DFT results

Within PBE0, the titanium-vacancy pair (Ti_Hf–V_Hf) in monoclinic HfO2 (space group P21/c, monoclinic) (remark: some electrons of Ti_Hf–v_Hf(-5) may be the host's own; Ti_Hf–v_Hf(-5) may not be converged; Ti_Hf–v_Hf can rearrange into a lower defect; v_Hf(-4) may not be converged) is found to have a pair binding energy (Ti_Hf′ + V_Hf′′′′ -> (Ti_Hf-V_Hf)′′′′′, positive means attraction) of -0.58 eV.
Within PBE0, the fluorine-nitrogen pair (F_O–N_O) in β-Ga2O3 (space group C2/m, monoclinic) (remark: F_O–N_O(+4) may not be converged) is found to have a pair binding energy (F_O^{•} + N_O^{•••} -> (F_O-N_O)^{••••}, positive means attraction) of -1.14 eV.
The aluminum-lanthanum pair (Al_Hf–La_Zr) in Hf1 O4 Zr1 (space group Pc, monoclinic) (an ordered alloy) was studied in HSE06 (remark: Al_Hf–La_Zr(0) can rearrange into a lower defect; the host may rearrange around Al_Hf–La_Zr(0); Al_Hf–La_Zr can rearrange into a lower defect), where its pair binding energy (Al_Hf^{×} + La_Zr^{×} -> (Al_Hf-La_Zr)^{×}, positive means attraction) equals 1.44 eV.
The chlorine-hydrogen pair (Cl_O–H_i) in α-Al2O3 was studied in HSE06 (remark: a lower state of Cl_O–H_i(+3) may be missing), where its pair binding energy (p-type limit, EF = Ev, positive means attraction) equals 0.67 eV.
Within HSE06, C on N's site next to Ca on Al's site in wurtzite AlN (space group P63mc) is found to have a pair binding energy (C_N^{×} + Ca_Al^{×} -> (C_N-Ca_Al)^{×}, positive means attraction) of 1.06 eV, a pair binding energy (C_N^{×} + Ca_Al′ -> (C_N-Ca_Al)′, positive means attraction) of 0.71 eV and a pair binding energy (C_N′ + Ca_Al′ -> (C_N-Ca_Al)′′, positive means attraction) of -0.89 eV.